DFT results

Crystal & Symmetry & Case & Functional & Remark & Seebeck coefficient at 300 K (doping 1e+18 per cm³) [μV/K] & Seebeck coefficient at 300 K (doping 1e+19 per cm³) [μV/K] & Seebeck coefficient at 300 K (doping 1e+20 per cm³) [μV/K] & Seebeck coefficient at 300 K (doping 1e+21 per cm³) [μV/K] \\
\hline
scandium dihydrogen phosphate & R3c & free holes & r2SCAN + spin-orbit coupling & The holes are so heavy that they may hop rather than move in bands, which the calculation assumes & 709 & 511 & 314 & 123 \\
half-Heusler LiAlSi & - & electron transport & r2SCAN + spin-orbit coupling & The undoped crystal's own electrons and holes change the coefficient by 10 μV/K or more up to 10¹⁹ per cm³ at 600 K and up to 10²⁰ at 900 K, and the second set's often at heavier doping and lower temperature too. Those values, of which some even have their sign reversed, hang on the gap, and on giving electrons and holes the same relaxation time. r2SCAN usually makes a gap too narrow. HSE06 gives these bands a gap of 0.47 eV & -432 & -243 & -86 & -26 \\